## BaPd3Au2 (P6/mmm), (21-32) surface
r²SCAN results
surface energy γ: 1.2 J m⁻²

## Hf2Nb2In (I4/mmm)
PBEsol results
cell volume per atom: 20 Å^3/atom

## Ca2SnI6 (P-31m)
r2SCAN+rVV10 results
V_zz at the I nucleus: 12.4 ×10²¹ V/m²
η of the EFG at I: 0.20
magnitude of C_Q(I): 206 MHz
highest I NQR frequency: 61.2 MHz

## sodium diselenide (P6_3/mmc), calculated at 300 K
r2SCAN+rVV10 results
median free path ℓ of the phonons that carry heat: 9.0 nm
median speed of heat-carrying phonons: 1.8 km s⁻¹
thermal-conductivity-weighted median phonon lifetime: 4.9 ps

## Ti2WZn (P4/mmm)
r²SCAN results
CIELAB lightness L*: 77
color coordinate a*: 2
b*: -4
chroma in the CIE L*a*b* colour space: 5

## Ge7Si3 (Imm2)
PET-MAD-S 1.6 (machine-learned potential) results
G_Hill: 43.15 GPa
E_VRH: 107.9 GPa
ν (Hill average): 0.251
Vickers hardness (empirical model): 6.516 GPa
polycrystalline P-wave velocity: 5.380 km s⁻¹
polycrystalline transverse sound velocity: 3.104 km s⁻¹

## PaCl5 (C2/c), holes
HSE06 with spin–orbit coupling results
Seebeck coefficient (1e+18 cm⁻³ doping, 300 K): 596 μV/K
Seebeck coefficient (1e+19 cm⁻³ doping, 300 K): 399 μV/K
Seebeck coefficient (1e+20 cm⁻³ doping, 300 K): 210 μV/K

## CaIr2P2 (P3_221)
r²SCAN results
elastic stiffness C11: 202 GPa
elastic stiffness C12: 121 GPa
elastic stiffness C13: 111 GPa
elastic stiffness C33: 257 GPa
elastic stiffness C44: 68.4 GPa
elastic stiffness C14: 4.9 GPa

## SrMg2Au2Ga2 (R-3m)
r²SCAN results
remark: metallic, and in good metals electrons carry most of the heat
bulk-to-shear modulus ratio: 2.01
longitudinal sound velocity: 3.78 km s⁻¹
transverse sound velocity: 2.07 km s⁻¹
average sound velocity: 2.30 km s⁻¹
Debye temp.: 245 K
κ_ph,min: 0.56 W/m·K

## K2BaInAs2 (Pmc2_1)
r2SCAN+rVV10 results
Re(ε) at 633 nm: 8.3
imaginary part of the dielectric function at 633 nm: 5.8

## α-Hg3S2Cl2
r2SCAN+rVV10 results
ρ: 6.85 g/cm³
experiment: density = 6.827 g/cm³ (corderoite, from X-ray cell)

## CoPt3Si8 (Pm-3m)
HSE06 results
cell volume per atom: 15 Å^3/atom

## PbIn2Te2Se2 (Cccm)
r2SCAN+rVV10 results
distance to the convex hull: 28 meV atom⁻¹
cohesive energy: 3.22 eV per atom
ρ: 6.40 g/cm³
E_form (SOC): -0.499 eV per atom

## LuAg4 (I4/m)
r²SCAN results
formation energy from the elements: -0.2 eV per atom

## Cd5Ag (P-6m2)
PBEsol results
lowest zone-center optical phonon frequency (negative if imaginary): 35.27 cm^-1
ab-plane electron-phonon resistivity at 300 K: 6.066 micro-ohm cm
300 K lattice-scattering resistivity along c: 5.881 micro-ohm cm
electron-phonon coupling parameter: 0.246
electron mean free path at 300 K: 24.44 nm

## Sn(NH3)ICl (P-1)
rev-vdW-DF2 results
magnetic moment per atom: 0.0 μB per atom

## GaAl3Te4 (P3m1)
r2SCAN+rVV10 results
shear modulus μ: 16 GPa
Young's modulus: 40 GPa

## Fe4CoSiB2 (I4/mcm), (110) surface
r²SCAN results
surface energy γ: 2.3 J m⁻²

## hexagonal Ti2AlC(0001)/cubic CaF2(111)
r2SCAN+rVV10 with HSE06 band edges results
remark: this method failed a lab check: a barrier's change between two metals on one substrate
φ_Bn: 2.12 eV
φ_Bp: 7.37 eV

## CaCuO2 (Cmcm), calculated at 600 K
r²SCAN results
lattice thermal conductivity κ_L: 3.7 W/m·K
lattice thermal conductivity κ_l in the absence of isotopic disorder: 3.7 W/m·K
phonon thermal conductivity κ_ph in grains of size 100 nm: 3.1 W/m·K
lattice thermal diffusivity (D_lat): 1.2 mm²/s
volumetric heat capacity at constant volume: 3.15 MJ/(m³ K)
heat-capacity-weighted anharmonic linewidth (% of frequency): 6.6

## glassy Ge0.43Se0.33Si0.24
r2SCAN+rVV10 results
remark: a learned potential made the glass
electronic dielectric constant: 13.9
static dielectric constant (electronic + ionic): 18.6

## PdAu2Te6 (P-31m)
r2SCAN+rVV10 results
palladium 4d density of states at the Fermi energy per eV per palladium atom: 0.40
gold 5d density of states at the Fermi energy per eV per gold atom: 0.18
tellurium 5s density of states at the Fermi energy per eV per tellurium atom: 0.029
tellurium 5p density of states at the Fermi energy per eV per tellurium atom: 0.56

## Zn2GeSe4 (I-42m), calculated at 300 K
r²SCAN results
single-grain lattice thermal conductivity κ_l (a axis, 100 nm grain): 2.8 W/m·K
κ_L along b in a single 100 nm grain: 2.8 W/m·K
lattice thermal conductivity κ_L of an individual 100 nm crystallite along the c axis: 4.8 W/m·K

## Co2RhPt (P4/mmm)
r²SCAN results
formation energy from the elements: -0.1 eV per atom